Simulation summary

formula & space group & method & result \\
\hline
InScS$_3$ & C2/m & r²SCAN & unit cell volume 451.6 Å³; number of atoms in the cell 20 \\
Cu$_2$SrO$_2$ & I4$_1$/amd & vdW-DF-C09 & unit cell volume 285.6 Å³; number of atoms in the cell 20; volume per atom 14.28 Å³ \\